Computed values

compound & symmetry & system & functional & total magnetic moment per atom [μB/atom] & experimental value \\
\hline
La2RuSn & Pnma & - & r2SCAN meta-GGA & 0.00 & - \\
NpNiSn & Pnma & - & r2SCAN meta-GGA & 0.00 & - \\
ordered In0.5Al0.5F2 & C2/c & - & r2SCAN meta-GGA & 0.00 & - \\
MgTi5O10 & P2_1/m & - & r2SCAN+U & 0.00 & - \\
KSrPuCl6 & P-31c & - & r2SCAN+rVV10 & 0.56 & - \\
Ag4TeO5 & C2/c & - & r2SCAN+rVV10 & 0.00 & - \\
Ti3Cu3Sb4 & P3m1 & - & r2SCAN+rVV10 & 0.00 & - \\
LiCrTe2 & P-3m1 & spins 120° spiral & LDA+U & 0.00 & - \\
Bi4(P2Se6)3 & P-1 & - & r2SCAN+rVV10 & 0.00 & - \\
RuNi2Pt2Pd & P4/mmm & - & DFT-LDA & 0.19 & - \\
Mn2GaGe & P2_1 & - & r2SCAN meta-GGA & 0.00 & - \\
Hf8Ge(CN2)3N10 & P-3m1 & - & r2SCANh & 0.00 & - \\
GaTi3O6 & Pmma & - & r2SCAN+U & 0.00 & - \\
KSrCaNF2 & P2_1/m & - & r2SCAN meta-GGA & 0.00 & - \\
CuGaGeP3 & Pnnm & - & r2SCAN+rVV10 & 0.00 & - \\
MnNi5Te & P4/mmm & - & r2SCAN meta-GGA & 0.87 & - \\
Ba2Cu2Ga & R-3m & - & r2SCAN+rVV10 & 0.08 & - \\
Y5Ga2Pb13 & Pmm2 & - & r2SCAN meta-GGA & 0.00 & - \\
Nb3Mo2Fe & Cmmm & - & r2SCAN meta-GGA & 0.22 & - \\
Y2Co7B3 & P6/mmm & - & r2SCAN meta-GGA & 0.47 & saturation moment per atom 0.11 μB \\
Sr3Nb2MoO9 & P-3m1 & - & r2SCAN+U & 0.13 & - \\
MnRh2Al3 & P4/mmm & on the lattice of MnCo2Al3 & DFT-LDA & 0.23 & - \\
CdAl3Sb5 & C2 & - & r2SCAN+rVV10 & 0.00 & - \\
CeCoSb2 & P4/nmm & - & r2SCAN meta-GGA & 0.10 & - \\